{"formula": "15R-ZnS", "case": "+1.2% uniaxial strain along [11-20]", "xc": "Stillinger-Weber (force field)", "E_strained − E_unstrained [meV atom⁻¹]": 0.503, "uniaxial stress σ (positive in tension) [GPa]": 0.702}
{"formula": "chalcopyrite-type CuPN2", "case": "-1.2% uniaxial strain along [001]", "xc": "r2SCAN", "E_strained − E_unstrained [meV atom⁻¹]": 0.932, "uniaxial stress σ (positive in tension) [GPa]": -2.564}
{"formula": "W5Mo7", "sg": "P2/m", "case": "-1% biaxial strain in the (001) plane", "xc": "PBEsol", "E_strained − E_unstrained [meV atom⁻¹]": 5.000, "average in-plane stress (σxx + σyy)/2 (tensile > 0) [GPa]": -5.104}
{"formula": "S", "sg": "P3221", "case": "+1.5% uniaxial strain along [0001]", "xc": "rev-vdW-DF2", "remark": "doubtful: it relaxed to a cell whose proportions differ from the given one's by over 8%", "E_strained − E_unstrained [meV atom⁻¹]": 2.016, "uniaxial stress σ (positive in tension) [GPa]": 1.812}
{"formula": "In3Ag2Co2Sb3", "sg": "P3m1", "case": "-3.6% uniaxial strain along [1-100], other dimensions held", "xc": "PET-OMat-S (machine-learned potential)", "E_strained − E_unstrained [meV atom⁻¹]": 9.083, "uniaxial stress σ (positive in tension) [GPa]": -3.726}
{"formula": "AuBiS2", "sg": "R-3m", "case": "+1.5% biaxial strain in the (0001) plane, other dimensions held", "xc": "PBEsol", "E_strained − E_unstrained [meV atom⁻¹]": 3.321, "average in-plane stress (σxx + σyy)/2 (tensile > 0) [GPa]": 1.226}
{"formula": "GaAl2N3", "sg": "I-4m2", "case": "-1% biaxial strain in the (001) plane", "xc": "PBEsol", "E_strained − E_unstrained [meV atom⁻¹]": 1.896, "average in-plane stress (σxx + σyy)/2 (tensile > 0) [GPa]": -2.772}
{"formula": "In4PbGe3Te4", "sg": "Pm", "case": "+2.25% biaxial strain in the (001) plane", "xc": "r2SCAN+rVV10", "remark": "doubtful", "E_strained − E_unstrained [meV atom⁻¹]": 7.436}
{"formula": "SbS", "sg": "P-3m1", "case": "+1% biaxial strain in the (0001) plane, other dimensions held", "xc": "r2SCAN+D3(BJ)", "E_strained − E_unstrained [meV atom⁻¹]": 1.992, "average in-plane stress (σxx + σyy)/2 (tensile > 0) [GPa]": 1.219}
{"formula": "4H-SiC", "sg": "P63mc", "case": "+2.4% uniaxial strain along [11-20]", "xc": "r2SCAN", "E_strained − E_unstrained [meV atom⁻¹]": 8.840, "uniaxial stress σ (positive in tension) [GPa]": 11.32}
{"formula": "RuFeP4", "sg": "P2/m", "case": "+2% biaxial strain in the (001) plane, other dimensions held", "xc": "rMS-RPBEl", "E_strained − E_unstrained [meV atom⁻¹]": 15.55, "average in-plane stress (σxx + σyy)/2 (tensile > 0) [GPa]": 8.989}
{"formula": "ZnCd2C3N6", "sg": "C2/m, no. 12", "case": "+2% biaxial strain in the (010) plane, other dimensions held", "xc": "optB88-vdW", "E_strained − E_unstrained [meV atom⁻¹]": 8.276, "average in-plane stress (σxx + σyy)/2 (tensile > 0) [GPa]": 4.954}
{"formula": "SnGe7C2", "sg": "I-4m2, no. 119", "case": "+2% biaxial strain in the (100) plane, other dimensions held", "xc": "LDA", "E_strained − E_unstrained [meV atom⁻¹]": 9.469, "average in-plane stress (σxx + σyy)/2 (tensile > 0) [GPa]": 4.028}
{"formula": "Au4SnSiBi4", "sg": "Pm", "case": "+1.5% biaxial strain in the (001) plane", "xc": "HSE06", "remark": "doubtful", "E_strained − E_unstrained [meV atom⁻¹]": 2.019}
{"formula": "ZrTiS4", "sg": "P-3m1, no. 164", "case": "-0.75% biaxial strain in the (0001) plane", "xc": "LDA", "E_strained − E_unstrained [meV atom⁻¹]": 1.542, "average in-plane stress (σxx + σyy)/2 (tensile > 0) [GPa]": -1.363}
{"formula": "Pb3O4", "sg": "Pbam, no. 55", "case": "+4.5% uniaxial strain along [010]", "xc": "PBEsol", "E_strained − E_unstrained [meV atom⁻¹]": 7.417, "uniaxial stress σ (positive in tension) [GPa]": 3.021}
{"formula": "Y4In2O", "sg": "P21/m, no. 11", "case": "+2% biaxial strain in the (001) plane, other dimensions held", "xc": "MACE-MPA-0 (machine-learned potential)", "E_strained − E_unstrained [meV atom⁻¹]": 6.870, "average in-plane stress (σxx + σyy)/2 (tensile > 0) [GPa]": 2.008}
{"formula": "akimotoite (MgSiO3)", "sg": "R-3, no. 148", "case": "+4.5% uniaxial strain along [0001], other dimensions held", "xc": "rigid-ion Morse (force field)", "E_strained − E_unstrained [meV atom⁻¹]": 19.17, "uniaxial stress σ (positive in tension) [GPa]": 14.15}
{"formula": "Po3AsP", "sg": "P2/c, no. 13", "case": "+2.25% biaxial strain in the (100) plane", "xc": "SCAN+rVV10", "E_strained − E_unstrained [meV atom⁻¹]": 5.143, "average in-plane stress (σxx + σyy)/2 (tensile > 0) [GPa]": 1.517}
{"formula": "SrMg3PbN4", "sg": "Cm, no. 8", "case": "-1.5% uniaxial strain along [001]", "xc": "PBEsol", "E_strained − E_unstrained [meV atom⁻¹]": 1.945, "uniaxial stress σ (positive in tension) [GPa]": -1.093}
{"formula": "Sr4WSnO8", "sg": "P4/mmm, no. 123", "case": "+4.5% uniaxial strain along [100]", "xc": "MACE-MPA-0 (machine-learned potential)", "E_strained − E_unstrained [meV atom⁻¹]": 13.77, "uniaxial stress σ (positive in tension) [GPa]": 6.049}
{"formula": "YbScRh2Te2", "sg": "P-4m2", "case": "+0.5% biaxial strain in the (001) plane", "xc": "PBEsol", "E_strained − E_unstrained [meV atom⁻¹]": 0.550, "average in-plane stress (σxx + σyy)/2 (tensile > 0) [GPa]": 0.937}
{"formula": "Hg2Zn3Se4Te", "sg": "R3m, no. 160", "case": "-1% biaxial strain in the (0001) plane", "xc": "PBEsol", "E_strained − E_unstrained [meV atom⁻¹]": 1.563, "average in-plane stress (σxx + σyy)/2 (tensile > 0) [GPa]": -0.955}
{"formula": "Cd3HgS4", "sg": "Amm2, no. 38", "case": "+1.5% biaxial strain in the (010) plane", "xc": "Stillinger-Weber (force field)", "E_strained − E_unstrained [meV atom⁻¹]": 5.310, "average in-plane stress (σxx + σyy)/2 (tensile > 0) [GPa]": 2.002}
{"formula": "Cd2OTe", "sg": "I-42d, no. 122", "case": "+1.5% biaxial strain in the (100) plane, other dimensions held", "xc": "PET-OMAD-S (machine-learned potential)", "E_strained − E_unstrained [meV atom⁻¹]": 4.224, "average in-plane stress (σxx + σyy)/2 (tensile > 0) [GPa]": 1.888}
{"formula": "Hf3Si3N8", "sg": "C2, no. 5", "case": "+0.5% biaxial strain in the (001) plane", "xc": "PBEsol", "E_strained − E_unstrained [meV atom⁻¹]": 0.561, "average in-plane stress (σxx + σyy)/2 (tensile > 0) [GPa]": 1.703}
{"formula": "NaMg2AlS4", "sg": "I-42m, no. 121", "case": "-1.2% biaxial strain in the (100) plane", "xc": "r2SCAN", "E_strained − E_unstrained [meV atom⁻¹]": 1.365, "average in-plane stress (σxx + σyy)/2 (tensile > 0) [GPa]": -0.814}
{"formula": "MgPt4PdSb", "sg": "P4/mmm, no. 123", "case": "+1.5% biaxial strain in the (001) plane, other dimensions held", "xc": "MACE-MPA-0 (machine-learned potential)", "E_strained − E_unstrained [meV atom⁻¹]": 7.889, "average in-plane stress (σxx + σyy)/2 (tensile > 0) [GPa]": 4.685}
{"formula": "rhombohedral LaGaO3", "sg": "R-3c", "case": "+2.4% biaxial strain in the (0001) plane", "xc": "WC", "E_strained − E_unstrained [meV atom⁻¹]": 15.06, "average in-plane stress (σxx + σyy)/2 (tensile > 0) [GPa]": 8.256}
{"formula": "ZrSiTe", "case": "sheet, +1% uniaxial strain along a shortest lattice vector", "xc": "r2SCAN", "E_strained − E_unstrained [meV atom⁻¹]": 1.262, "in-plane uniaxial stress (+ tensile, − compressive) [N/m]": 1.815}
{"formula": "MgCd5S6", "sg": "Cm, no. 8", "case": "-2.4% biaxial strain in the (010) plane", "xc": "PET-MAD-S 1.6+D3(BJ) (machine-learned potential)", "E_strained − E_unstrained [meV atom⁻¹]": 7.138, "average in-plane stress (σxx + σyy)/2 (tensile > 0) [GPa]": -1.917}
{"formula": "Ag3AuSe2", "sg": "R32, no. 155", "case": "+1% uniaxial strain along [11-20]", "xc": "r2SCAN+SOC", "E_strained − E_unstrained [meV atom⁻¹]": 0.160, "uniaxial stress σ (positive in tension) [GPa]": 0.233}